Calculated properties

r2SCAN+U+rVV10 predicts that β-Cu2V2O7 in C2/c has a unit cell volume (Z = 4) of 578.6 Å³. PBE+D3(BJ) predicts that rhombohedral Cd₂AsCl in R3m, rhombohedral has a unit cell volume (hexagonal axes) of 350.5 Å³ and a number of formula units Z of 3. HSE gives orthorhombic RhPt₃Nb₄ in Pmmm, orthorhombic a unit cell volume (8 atoms) of 126.4 Å³. PET-OMat-S (machine-learned potential) gives monoclinic GeSi₅ in C2/m, monoclinic a unit cell volume of 501.4 Å³ and a number of atoms in the cell of 24. PBE+D3 predicts that tetragonal BiOBr in P4/nmm has a unit cell volume (6 atoms) of 126.0 Å³. r2SCAN+rVV10 predicts that Ca2GeS4 in Pnma has a unit cell volume (28 atoms) of 700.0 Å³ and a volume per atom of 25.00 Å³. PET-OMat-S (machine-learned potential) gives orthorhombic BiAlNiPd in Pmn2₁, orthorhombic a unit cell volume (Z = 2) of 139.6 Å³. r2SCAN+rVV10 predicts that monoclinic Hf₂CaSrO₆ in P2₁/m, monoclinic has a unit cell volume of 261.8 Å³ and a number of formula units Z of 2. PBEsol+D3 gives rhombohedral Cu₃TeS₃F in R3m, rhombohedral a unit cell volume (hexagonal axes, Z = 3) of 423.0 Å³. r²SCAN gives VAg3 in Pm-3m a unit cell volume of 69.27 Å³ and a number of formula units Z of 1. PET-OMAD-S (machine-learned potential) predicts that C15 ScAl2 in Fd-3m has a unit cell volume of 426.3 Å³ and a number of formula units Z of 8. r²SCAN predicts that tetragonal Ca₂K₂AsP in P4̄m2, tetragonal has a unit cell volume of 191.0 Å³ and a number of atoms in the cell of 6. r2SCAN+rVV10 predicts that tetragonal tin monoxide in P4/ncc, tetragonal has a unit cell volume (Z = 20) of 839.2 Å³. r²SCAN gives tetragonal Cu₂FePd₃ in P4/mmm, tetragonal a unit cell volume of 80.71 Å³ and a number of atoms in the cell of 6. HSE gives Eu3Mg2Cu2P4 in P-3m1 a unit cell volume of 234.5 Å³ and a number of atoms in the cell of 11. r2SCAN+U predicts that tetragonal U₄CeO₁₀ in I4/mmm, tetragonal has a unit cell volume (30 atoms) of 408.9 Å³. GGA-PBEsol gives RbBe3ZnPAs2 in Pmm2 a unit cell volume of 143.9 Å³, a number of atoms in the cell of 8 and a volume per atom of 17.98 Å³. GAM predicts that tetragonal SnLaO in P4/nmm, tetragonal has a unit cell volume of 145.9 Å³, a number of formula units Z of 2 and a volume per atom of 24.31 Å³. MACE-MPA-0 (machine-learned potential) gives rhombohedral Al₄InAs₂P₃ in R3m, rhombohedral a unit cell volume (hexagonal axes) of 684.0 Å³, a number of formula units Z of 3 and a volume per atom of 22.80 Å³. GGA-PBEsol predicts that tetragonal GaNi₂Hf₂Sb in I4̄2d, tetragonal has a unit cell volume (Z = 4) of 415.7 Å³ and a volume per atom of 17.32 Å³. rev-vdW-DF2 gives monoclinic SiI₂Cl in C2/m, monoclinic a unit cell volume (Z = 4) of 600.0 Å³. r2SCAN+rVV10 gives rhombohedral Al₂FeNiS₅ in R3m, rhombohedral a unit cell volume (hexagonal axes, Z = 24) of 3661 Å³. GGA-PBE gives tetragonal ZnCdO₂ in P4/mmm, tetragonal a unit cell volume of 47.98 Å³, a number of formula units Z of 1 and a volume per atom of 12.00 Å³. r²SCAN predicts that tetragonal MgLi₅Se in P4/mmm, tetragonal has a unit cell volume of 138.0 Å³ and a number of atoms in the cell of 7.